Computed values

At the DFT (r2SCAN) level, SrMgZn4P4 (space group P-3m1) shows an ion-clamped dielectric constant of 10.09, a lowest zone-center optical phonon frequency of 55 cm^-1, a top of the phonon spectrum at Γ with the LO–TO correction applied of 334 cm^-1 and an average polar-mode frequency ⟨ω⟩ of 147 cm^-1.

According to DFT (r2SCAN), Al2YSc3O9 (space group P3m1) has an electron effective mass m* of 1.24 m₀.

According to r2SCAN+rVV10 with independent particles and HSE06's gap, KMgP (space group P4/nmm) has an ion-clamped dielectric constant within the independent-particle approximation (IPA) of 5.79, a variation of the optical absorption onset with polarisation of 0.42 eV, a photovoltaic efficiency limit for an absorber thickness of 500 nm of 8.8 % and a linear absorption coefficient at a wavelength of 589 nm of 0.00 per μm.

At the PET-OMAD-S (machine-learned potential) level, CNbTi (space group P3m1) (remark: doubtful: the cell is unstable against strain in DFT) shows a polycrystalline shear modulus in the Voigt-Reuss-Hill approximation of 71.25 GPa, a VRH-averaged elastic modulus E of 186.6 GPa, an elastic modulus C11 of 344.3 GPa, an elastic modulus C12 of 84.97 GPa, an elastic modulus C13 of 83.55 GPa and an elastic modulus C33 of 282.9 GPa.

According to DFT (r2SCAN), AlBN2 (space group I-42d) has a total magnetic moment per atom of 0.00 Bohr magnetons per atom.

According to DFT (r2SCAN), 2H-Si0.5Ge0.5 has a ΔH_f of 0.03 eV per atom.

At the r2SCAN+rVV10 level, Mo2S5W (space group Cm) shows an atomic volume of 19.3 Å^3/atom.

At the PBE+D3(BJ) level, AlBNP (space group P-6m2) (-2.4% biaxial strain in the (0001) plane) (remark: doubtful) shows an ε_s of 16.2.

According to PET-OMAD-S (machine-learned potential), AsNbPTa (space group Cm) has a bulk modulus B_0 of 177 GPa.

According to hybrid DFT (HSE06), caesium trifluoride (space group Cmcm) has a calculated smallest valence-to-conduction band separation at the same k-point of 4.21 eV.

According to DFT (r2SCAN), F15Li12Sc (space group C2/m) has a shear modulus G of 49 GPa and a Young's modulus (Y) of 120 GPa.

At the PBE+D3(BJ) level, aluminium nitride (biaxial ε_∥ = +2%, (0001) plane) shows a calculated minimum vertical band gap of 3.823 eV. In the lab, unstrained AlN (hexagonal, P63mc) shows a band gap of 5.9 eV (293 K).